First-principles data

V3O5F (space group Pm) by r2SCAN+U -> unit cell volume (Z = 2) 183.2 Å³
NbZrSe2Te2 (space group P2/m) by r2SCAN+D3(BJ) -> cell volume (Z = 1) 156.1 Å³, volume per atom 26.02 Å³
Pt2Ta5Ti (space group P-4m2) by r²SCAN -> conventional cell volume 135.7 Å³, number of atoms in the cell 8
Bi3Sb2Te2 (space group C2/m) by r2SCAN+rVV10 -> conventional cell volume (Z = 2) 486.9 Å³
TaOsNa2O6 (space group P2_1/c) by r²SCAN -> unit cell volume (Z = 2) 225.6 Å³, volume per atom 11.28 Å³
HfTi3Si2C6 (space group P3m1) by PBEsol -> unit cell volume 149.8 Å³, number of formula units Z 1
Mn2NiTe4 (space group Fd-3m) by PBE (remark: doubtful) -> conventional cell volume 1378 Å³, number of formula units Z 8, volume per atom 24.62 Å³
FeCs3O4 (space group I4/mmm) by r²SCAN -> volume of the unit cell 365.7 Å³, number of atoms in the cell 16, volume per atom 22.86 Å³
spinel manganese dioxide by r2SCAN+U -> conventional cell volume 525.6 Å³, number of formula units Z 16, volume per atom 10.95 Å³
Ta4Li5O8 (space group F-43m) by SevenNet-l3i5 (machine-learned potential) (remark: doubtful: the cells may differ in a second way, such as a distortion that only some of them made, so their differences needn't come from the stated change) -> unit-cell volume 658.1 Å³, number of atoms in the cell 68
CuNd3Ge3 (space group C2/m) by r²SCAN -> cell volume V (28 atoms) 642.9 Å³
GeBi4Te7 (space group P-3m1) by GFN1-xTB (tight binding) -> conventional cell volume 346.3 Å³, number of formula units Z 1
Ti (space group Im-3m) by vdW-DF-cx -> volume of the conventional unit cell (2 atoms) 33.59 Å³
PuIn2TlCl6 (space group P2_1/c) by r2SCAN+U -> volume of the unit cell (20 atoms) 653.0 Å³, volume per atom 32.65 Å³
CoRuY4 (space group I422) by HSE06 -> unit-cell volume (Z = 2) 287.1 Å³
CaNi4O8 (space group R-3m) by r²SCAN -> unit-cell volume (hexagonal axes) 462.7 Å³, number of formula units Z 3